DFT results

DFT (r2SCAN) run on Ir2Sr3C (C2/c, No. 15) finished: volume of the unit cell = 588.2 Å³, number of formula units Z = 4
DFT (r2SCAN) run on Mn3Fe3SiAs2 (P-62m) finished: volume of the unit cell = 113.6 Å³, number of formula units Z = 1
DFT (PBEsol) run on Ta3Ti3N7 (R3, No. 146) finished: volume of the unit cell (hexagonal axes) = 404.0 Å³, number of atoms in the cell = 39, volume per atom = 10.36 Å³
DFT (r2SCAN) run on Zn2Ca2SiAs (P-6m2, No. 187) finished: volume of the unit cell = 128.3 Å³, number of formula units Z = 1, volume per atom = 21.38 Å³
DFT (r2SCAN) run on AgLiI2 (I-42d, No. 122) finished: volume of the unit cell = 546.1 Å³, number of formula units Z = 4, volume per atom = 34.13 Å³
r2SCAN+rVV10 run on Cr2PbI6 (C2/m, No. 12) finished: volume of the unit cell = 654.0 Å³, number of formula units Z = 2
r2SCAN+rVV10 run on SnSb (Cmcm, No. 63) finished: volume of the unit cell = 238.2 Å³, number of atoms in the cell = 8
PBE0 run on hexagonal Laves phase Al2Zr finished: volume of the unit cell (Z = 4) = 210.1 Å³, volume per atom = 17.51 Å³
MACE-MPA-0 (machine-learned potential) run on Sr2Sb2BiP (Imma) finished: volume of the unit cell = 796.8 Å³, number of atoms in the cell = 24
MACE-MPA-0+D3(BJ) (machine-learned potential) run on AlB5N6 (R32, No. 155) finished: volume of the unit cell (hexagonal axes) = 335.9 Å³, number of atoms in the cell = 36
PET-OMAD-S (machine-learned potential) run on Mg3SbAs (C2/m, No. 12) finished: volume of the unit cell (Z = 4) = 468.5 Å³
DFT (PBEsol) run on In4PAs3 (Amm2, No. 38) finished: volume of the unit cell = 439.7 Å³, number of formula units Z = 2